We ran r2SCAN+rVV10 on monoclinic F10SrTe2 [C2/c] (remark: without LO-TO splitting) and found that its highest phonon wavenumber at q = 0 (without LO–TO splitting) is 621 cm^-1.